{"compound": "HfRuIrTl", "space_group": "F-43m", "system": "on the lattice of HfRuIrAl", "method": "PBEsol", "computed band gap [eV]": 0.00}
{"compound": "Ag3Bi3TiSe8", "space_group": "R-3m", "method": "HSE06", "computed band gap [eV]": 0.91}
{"compound": "C8H16B2CaN4", "space_group": "Ccce, orthorhombic", "method": "HSE06", "computed band gap [eV]": 4.27}
{"compound": "C11H15N3O6S", "space_group": "P2_1, monoclinic", "method": "HSE06", "computed band gap [eV]": 4.83}
{"compound": "mercury selenide (HgSe)", "space_group": "P6_3/mmc, hexagonal", "method": "LDA", "computed band gap [eV]": 0.00, "observed": "HgSe (F-43m): band gap 0.0 eV (zero-gap material)"}
{"compound": "Ba8Bi15PO48", "space_group": "P312", "method": "r2SCAN", "computed band gap [eV]": 1.39}
{"compound": "chalcopyrite ZnGeAs2", "space_group": "I-42d", "system": "+3.6% biaxial strain in the (001) plane", "method": "Hartree-Fock", "computed band gap [eV]": 6.01, "observed": "unstrained ZnGeAs2 (chalcopyrite, I-42d): band gap 1.15 eV (300 K)"}
{"compound": "Nb6Mo2WPt3", "space_group": "Immm", "method": "PBEsol", "computed band gap [eV]": 0.00}